We ran PET-OMAD-S (machine-learned potential) on HfTa2CN2 (space group P3m1) and found that its unit-cell volume is 65.74 Å³ and its number of atoms in the cell is 6.
We ran DFT (PBEsol) on TaCoNiSi2 (space group I-4m2) and found that its unit-cell volume is 124.9 Å³ and its number of atoms in the cell is 10.
When Zr3ZnC (space group Pm-3m) is calculated with DFT (PBEsol), the unit-cell volume (5 atoms) is 89.27 Å³ and the volume per atom is 17.85 Å³.
We ran PET-OMat-S (machine-learned potential) on zinc-blende InSb and found that its unit-cell volume (8 atoms) is 291.8 Å³.
We ran r2SCAN meta-GGA on ScZnAl (space group P-62m) and found that its unit-cell volume (Z = 3) is 160.6 Å³.
When Li2SbAsTe4 (space group R-3m) is calculated with r2SCAN+rVV10, the unit-cell volume (hexagonal axes) is 639.1 Å³ and the number of atoms in the cell is 24.
We ran r2SCAN meta-GGA on Ba3Sn11 (space group Immm) and found that its unit-cell volume is 899.6 Å³ and its number of atoms in the cell is 28.
When Cs2Cd2SPo2 (space group C2/m) is calculated with HSE06 hybrid DFT, the unit-cell volume (Z = 2) is 564.9 Å³.
When ordered Ge0.5Sn0.5Se0.25Te0.75 (space group P4/mmm) is calculated with DFT (PBE), the unit-cell volume is 231.5 Å³, the number of atoms in the cell is 8 and the volume per atom is 28.94 Å³.
When VCu (space group P4/mmm) is calculated with TM, the unit-cell volume is 24.48 Å³ and the number of atoms in the cell is 2.
We ran HSE06 hybrid DFT on SrCuO2 (space group Cmmm) and found that its unit-cell volume is 105.6 Å³ and its number of formula units Z is 2.
When Y3GaSe2 (space group Immm) is calculated with DFT (PBEsol), the unit-cell volume is 283.4 Å³ and the number of atoms in the cell is 12.
We ran r2SCAN+rVV10 on fluorite-type AuIn2 and found that its unit-cell volume (Z = 4) is 277.9 Å³ and its volume per atom is 23.16 Å³.
When Ba2AuP (space group R3m) is calculated with DFT (PBEsol), the unit-cell volume (hexagonal axes) is 419.3 Å³ and the number of formula units Z is 3.
When WTi3Se8 (space group P-6m2) is calculated with vdW-DF2, the unit-cell volume is 296.2 Å³, the number of atoms in the cell is 12 and the volume per atom is 24.69 Å³.
We ran r2SCAN+rVV10 on Hf4S5 (space group Cm) and found that its unit-cell volume (Z = 6) is 990.4 Å³.